DFT results

crystal	space group	theory	energy offset between the first and second valence bands [eV]
Li₂ScSe₄Y	P2/m, no. 10	DFT-r2SCAN	0.00